DFT results

Al2 Y1 (#191), +2% (0001) biaxial strain, out-of-plane dimension fixed; LDA; lowest zone-center optical phonon frequency (negative if imaginary): 152.7 cm^-1